Computed values

compound  space group  system  expt.  method  remark  result
VFeCoGa  F-43m  -1.6% [001] uniaxial strain  -  PBEsol+DMFT  -  Sommerfeld constant 25.136 mJ/(mol K²)
CrB-type scandium monosilicide (ScSi)  -  -  -  r2SCAN, harmonic, at constant volume  -  harmonic phonon specific heat Cph at 298 K using the r2SCAN functional 43.6 J/(mol K)
silver thiocyanate (AgSCN)  C2/c  -  heat capacity = 63 J/(mol K) (298 K)  r2SCAN  -  heat capacity Cv at 50 K 32.8 J/(mol K); heat capacity Cv at 100 K 51.6 J/(mol K); heat capacity Cv at 200 K 69.6 J/(mol K); heat capacity Cv at 298 K 78.4 J/(mol K); heat capacity Cv at 600 K 88.4 J/(mol K); heat capacity Cv at 1000 K 93.6 J/(mol K)
Ta5Mo4Zn  P4/mmm  -  -  r2SCAN  -  distance to the convex hull 33 meV atom⁻¹; crystal binding energy relative to isolated atoms 6.53 eV atom⁻¹; DOS at the Fermi level 0.61 per eV per atom; γ_band 14.4 mJ/(mol K²); density 13.62 g/cm^3; formation enthalpy with spin-orbit coupling -0.165 eV atom⁻¹
Si0.693C0.307:H glass (25 at.% H, 2.187 g/cm3)  -  -  -  r2SCAN+rVV10  a learned potential made the glass  vibrational entropy at 300 K 1.47 k_B per atom; zero-point energy 120 meV atom⁻¹
Ni-B-Si glass (20 at.% B and 6 at.% Si, balance Ni)  -  -  -  r2SCAN  a learned potential made the glass  vibrational entropy at 300 K 3.01 k_B per atom; zero-point energy 49.6 meV atom⁻¹
TmAsSe  Pnma  -  -  r2SCAN  -  distance to the convex hull 0.0 meV atom⁻¹; DOS at the Fermi level 0.009 per eV per atom; γ_band 0.06 mJ/(mol K²); density 8.32 g/cm^3
ordered AgInTe1.5Se0.5  C2  -  -  r2SCAN+rVV10  -  lattice vibrational entropy at 50 K 42.8 J/(mol K); lattice vibrational entropy at 100 K 88.4 J/(mol K); lattice vibrational entropy at 200 K 149.6 J/(mol K); lattice vibrational entropy at 298 K 187.6 J/(mol K); lattice vibrational entropy at 600 K 256.4 J/(mol K); lattice vibrational entropy at 1000 K 307.2 J/(mol K)
cubic perovskite CaNbO3  -  -  -  PBEsol+DMFT  -  Sommerfeld constant 3.955 mJ/(mol K²)
Ti8Pt3Ag  P4/mmm  -  -  r2SCAN  -  distance to the convex hull 101 meV atom⁻¹; crystal binding energy relative to isolated atoms 5.35 eV atom⁻¹; DOS at the Fermi level 0.53 per eV per atom; γ_band 14.9 mJ/(mol K²); density 9.18 g/cm^3; formation enthalpy with spin-orbit coupling -0.561 eV atom⁻¹
HfTi5In7  Imm2  -  -  r2SCAN  -  distance to the convex hull 106 meV atom⁻¹; crystal binding energy relative to isolated atoms 3.74 eV atom⁻¹; DOS at the Fermi level 0.59 per eV per atom; γ_band 18.1 mJ/(mol K²); density 7.32 g/cm^3; formation enthalpy with spin-orbit coupling -0.158 eV atom⁻¹
HgSn2Bi2  I4/mmm  -  -  r2SCAN+rVV10  -  distance to the convex hull 166 meV atom⁻¹; crystal binding energy relative to isolated atoms 2.39 eV atom⁻¹; DOS at the Fermi level 0.34 per eV per atom; γ_band 4.00 mJ/(mol K²); density 8.14 g/cm^3; formation enthalpy with spin-orbit coupling 0.195 eV atom⁻¹
LaFe2AsN  Cmcm  -  -  r2SCAN  -  distance to the convex hull 3 meV atom⁻¹; crystal binding energy relative to isolated atoms 4.98 eV atom⁻¹; DOS at the Fermi level 0.31 per eV per atom; γ_band 3.65 mJ/(mol K²); density 7.29 g/cm^3
Er6Zn23  Fm-3m  -  -  r2SCAN  -  distance to the convex hull 15 meV atom⁻¹; DOS at the Fermi level 0.30 per eV per atom; γ_band 20.3 mJ/(mol K²); density 8.59 g/cm^3
Na2Ba3Pd  Cmmm  -  -  r2SCAN  -  distance to the convex hull 25 meV atom⁻¹; crystal binding energy relative to isolated atoms 2.29 eV atom⁻¹; DOS at the Fermi level 0.62 per eV per atom; γ_band 8.82 mJ/(mol K²); density 3.27 g/cm^3
orthorhombic neodymium orthoferrite (NdFeO3)  -  -  -  r2SCAN+U  -  heat capacity Cv at 50 K 15.0 J/(mol K); heat capacity Cv at 100 K 41.5 J/(mol K); heat capacity Cv at 200 K 81.5 J/(mol K); heat capacity Cv at 298 K 100.5 J/(mol K); heat capacity Cv at 600 K 117.5 J/(mol K); heat capacity Cv at 1000 K 122.0 J/(mol K)